K3Nd2SbTe6 (C2/m, #12) | r2SCAN+rVV10 (remark: 4f levels left out) | energy above hull 8 meV/atom | density 4.92 g/cm³ | formation energy with spin-orbit coupling -1.299 eV/atom
C4H12N2NiO6S2 (P21/c, #14) | r2SCAN+rVV10 shifted to the HSE06 gap | onset of direct absorption at 1 per μm 6.12 eV | calculated onset above band gap 0.99 eV | onset of direct absorption at 10 per μm 6.97 eV | direct absorption at 589 nm 0.00 per μm | efficiency of an ideal solar cell 0.5 μm thick by direct absorption 0.0 %
Sr2Ni3PdSn4 (P-4m2, #115) | r2SCAN meta-GGA | permittivity at 633 nm (ε1) -6.3 | permittivity at 633 nm (ε2) 10
Y2MnPt7P3 (I-4m2, #119) | r2SCAN meta-GGA | states at the Fermi level per eV per atom of its element (Y 4d) 0.37 | states at the Fermi level per eV per atom of its element (Mn 3d) 0.072 | states at the Fermi level per eV per atom of its element (Pt 5d) 0.35 | states at the Fermi level per eV per atom of its element (P 3p) 0.25